Computed values

Q: What does r²SCAN+rVV10 with HSE06 band edges give for NaLuS2 (10-14) [R-3m]/BaSnO3 (110) [Pm-3m]?
A: The E_v(NaLuS2) - E_v(BaSnO3) is 2.09 eV and the E_c(NaLuS2) - E_c(BaSnO3) is 2.75 eV.

Q: What does r²SCAN+rVV10 with HSE06 band edges give for Fm-3m Rb2Te(111) on R-3m B6O(10-11)?
A: The E_v(Rb2Te) - E_v(B6O) is 0.233 eV and the E_c(Rb2Te) - E_c(B6O) is -0.0501 eV.

Task: estimate the r²SCAN+rVV10 with HSE06 band edges result for P63/mmc MoS2(0001) on P-4m2 AlInAs2(112) [zincblende (110)].
Answer: E_v(MoS2) - E_v(AlInAs2) -0.29 eV and E_c(MoS2) - E_c(AlInAs2) -0.24 eV

Task: estimate the r²SCAN+rVV10 with HSE06 band edges result for SrGd2O4 (001) [Pnma]/Ca2GeO4 (100) [Pnma] (remark: 4f levels left out).
Answer: E_v(SrGd2O4) - E_v(Ca2GeO4) 0.94 eV and E_c(SrGd2O4) - E_c(Ca2GeO4) 0.58 eV

Task: estimate the r²SCAN+rVV10 with dielectric-dependent hybrid r²SCAN band edges result for AlSb (100) [F-43m]/CuInTe2 (001) [I-42d], lattice match 3 (remark: not checked against measurements).
Answer: E_v(AlSb) - E_v(CuInTe2) -0.52 eV and E_c(AlSb) - E_c(CuInTe2) 0.38 eV

Q: What does r²SCAN+rVV10 with HSE06 band edges give for DyCl3 (001) [Cmcm]/GaAs (100) [F-43m] (remark: 4f levels left out)?
A: The E_v(DyCl3) - E_v(GaAs) is -4.21 eV and the E_c(DyCl3) - E_c(GaAs) is -0.734 eV.

Q: What does r²SCAN+rVV10 with HSE06 band edges give for Ca2Si (001) [Pnma]/Sr3Ti2O7 (001) [I4/mmm]?
A: The E_v(Ca2Si) - E_v(Sr3Ti2O7) is 3.42 eV and the E_c(Ca2Si) - E_c(Sr3Ti2O7) is 0.64 eV.

Q: What does r²SCAN+rVV10 with HSE06 band edges give for P-3m1 HfS2(0001) on P-3m1 CaMg2As2(0001)?
A: The E_v(HfS2) - E_v(CaMg2As2) is -1.95 eV and the E_c(HfS2) - E_c(CaMg2As2) is -1.94 eV.

Q: What does r²SCAN+rVV10 with HSE06 band edges give for R-3c LaAlO3(10-14) on F-43m ScPtSb(110)?
A: The E_v(LaAlO3) - E_v(ScPtSb) is -4.21 eV and the E_c(LaAlO3) - E_c(ScPtSb) is 0.255 eV.

Q: What does r²SCAN+rVV10 with HSE06 band edges give for TiPtGe (110) [F-43m]/SrO2 (001) [I4/mmm]?
A: The E_v(TiPtGe) - E_v(SrO2) is 2.33 eV and the E_c(TiPtGe) - E_c(SrO2) is -0.87 eV.

Q: What does r²SCAN+rVV10 with HSE06 band edges give for Ca3Ti2O7 (100) [Cmc21]/TmOI (001) [P4/nmm] (remark: 4f levels left out)?
A: The E_v(Ca3Ti2O7) - E_v(TmOI) is 1.25 eV and the E_c(Ca3Ti2O7) - E_c(TmOI) is 1.27 eV.

Q: What does r²SCAN+rVV10 with HSE06 band edges give for P-3m1 CaCd2P2(0001) on I-42d AgGaTe2(110)?
A: The E_v(CaCd2P2) - E_v(AgGaTe2) is -0.13 eV and the E_c(CaCd2P2) - E_c(AgGaTe2) is 0.42 eV.

Q: What does r²SCAN+rVV10 with HSE06 band edges give for I-42d ZnGeAs2(100) on P-4m2 InGaAs2(001) [zincblende (100)], fit 3 (remark: not checked against measurements)?
A: The E_v(ZnGeAs2) - E_v(InGaAs2) is 0.06 eV and the E_c(ZnGeAs2) - E_c(InGaAs2) is 0.53 eV.

Task: estimate the r²SCAN+rVV10 with HSE06 band edges result for MnPS3 (001) [C2/m]/Si (110) [Fd-3m], lattice match 2.
Answer: E_v(MnPS3) - E_v(Si) -1.41 eV and E_c(MnPS3) - E_c(Si) 0.466 eV

Task: estimate the r²SCAN+rVV10 with HSE06 band edges result for P21/m ZrSe3(001) on R3m KBrO3(11-20).
Answer: E_v(ZrSe3) - E_v(KBrO3) 1.45 eV and E_c(ZrSe3) - E_c(KBrO3) -2.39 eV

Q: What does r²SCAN+rVV10 with HSE06 band edges give for I41/a BaWO4(001) on I41/amd BaCu2O2(001)?
A: The E_v(BaWO4) - E_v(BaCu2O2) is -3.37 eV and the E_c(BaWO4) - E_c(BaCu2O2) is 0.257 eV.

Q: What does r²SCAN+rVV10 with HSE06 band edges give for Al2O3 (0001) [R-3c]/PtF4 (100) [Fdd2]?
A: The E_v(Al2O3) - E_v(PtF4) is 0.94 eV and the E_c(Al2O3) - E_c(PtF4) is 5.84 eV.

Q: What does r²SCAN+rVV10 with HSE06 band edges give for Fm-3m GeTe(110) on Pnma LaInO3(001)?
A: The E_v(GeTe) - E_v(LaInO3) is 3.09 eV.

Q: What does r²SCAN+rVV10 with HSE06 band edges give for P-3m1 Mg3Sb2(10-11) on F-43m ScNiBi(100)?
A: The E_v(Mg3Sb2) - E_v(ScNiBi) is -0.68 eV and the E_c(Mg3Sb2) - E_c(ScNiBi) is -0.37 eV.

Task: estimate the r²SCAN+rVV10 with HSE06 band edges result for P42/mbc PdSe(001) on I-42d MgSiAs2(001).
Answer: E_v(PdSe) - E_v(MgSiAs2) 0.12 eV and E_c(PdSe) - E_c(MgSiAs2) -0.73 eV

Q: What does r²SCAN+rVV10 with HSE06 band edges give for P4/nmm BiOF(001) on Fm-3m SrS(100)?
A: The E_v(BiOF) - E_v(SrS) is -2.26 eV.

Task: estimate the r²SCAN+rVV10 with HSE06 band edges result for BaTe (100) [Fm-3m]/ScAlCO (01-12) [R-3m].
Answer: E_v(BaTe) - E_v(ScAlCO) -1.34 eV and E_c(BaTe) - E_c(ScAlCO) -0.47 eV

Task: estimate the r²SCAN+rVV10 with HSE06 band edges result for P63mc CdS(0001)A on R-3m Bi2Se3(0001).
Answer: E_v(CdS) - E_v(Bi2Se3) 0.172 eV and E_c(CdS) - E_c(Bi2Se3) 2.14 eV

Q: What does r²SCAN+rVV10 give for F-43m AlAs(110) on I-42d AgInS2(110) (remark: not checked against measurements)?
A: The E_v(AlAs) - E_v(AgInS2) is 0.30 eV and the E_c(AlAs) - E_c(AgInS2) is 1.18 eV.

Q: What does r²SCAN+rVV10 with HSE06 band edges give for P63mc CdS(10-10) on I41/amd ZrSiO4(100)?
A: The E_v(CdS) - E_v(ZrSiO4) is 3.06 eV and the E_c(CdS) - E_c(ZrSiO4) is -1.23 eV.

Task: estimate the r²SCAN+rVV10 with HSE06 band edges result for HfS2 (0001) [P-3m1]/AlSb (110) [F-43m].
Answer: E_v(HfS2) - E_v(AlSb) -1.46 eV and E_c(HfS2) - E_c(AlSb) -1.16 eV

Q: What does r²SCAN+rVV10 with HSE06 band edges give for ZnIn2Se4 (100) [I-4]/K2MgH4 (001) [I4/mmm]?
A: The E_v(ZnIn2Se4) - E_v(K2MgH4) is -1.68 eV and the E_c(ZnIn2Se4) - E_c(K2MgH4) is -4.47 eV.

Task: estimate the r²SCAN+rVV10 with HSE06 band edges result for Ia-3d Y3Al5O12(110) on R3m GeTe(11-20).
Answer: E_v(Y3Al5O12) - E_v(GeTe) -3.88 eV and E_c(Y3Al5O12) - E_c(GeTe) 1.67 eV

Task: estimate the r²SCAN+rVV10 with HSE06 band edges result for CoAsS (010) [Pca21]/GaP (110) [F-43m], lattice match 2.
Answer: E_v(CoAsS) - E_v(GaP) -0.271 eV and E_c(CoAsS) - E_c(GaP) -0.699 eV

Task: estimate the r²SCAN+rVV10 with HSE06 band edges result for ZnF2 (100) [P42/mnm]/LaP (100) [Fm-3m].
Answer: E_v(ZnF2) - E_v(LaP) -4.85 eV and E_c(ZnF2) - E_c(LaP) 1.23 eV

Q: What does r²SCAN+rVV10 with HSE06 band edges give for Mg2Sn (111) [Fm-3m]/Ba4Sb2O (101) [I4/mmm]?
A: The E_v(Mg2Sn) - E_v(Ba4Sb2O) is 0.57 eV and the E_c(Mg2Sn) - E_c(Ba4Sb2O) is -0.34 eV.

Task: estimate the r²SCAN+rVV10 with HSE06 band edges result for AgGaTe2 (110) [I-42d]/AgInSe2 (110) [I-42d] (remark: not checked against measurements).
Answer: E_v(AgGaTe2) - E_v(AgInSe2) 0.57 eV and E_c(AgGaTe2) - E_c(AgInSe2) 0.74 eV